Computed values

| formula | space group | method | result |
|---|---|---|---|
| C49 HfGe2 | - | DFT-r2SCAN | cell volume 212.5 Å³; number of atoms in the cell 12 |
| NbWPt14 | P4/mmm | DFT-r2SCAN | cell volume 246.1 Å³; number of formula units Z 1; volume per atom 15.38 Å³ |
| RbAgSnCl6 | P312 | rSCAN | cell volume 286.5 Å³; number of atoms in the cell 9; volume per atom 31.83 Å³ |
| ZrZnGa2 | P4/mmm | DFT-r2SCAN | cell volume (4 atoms) 66.08 Å³ |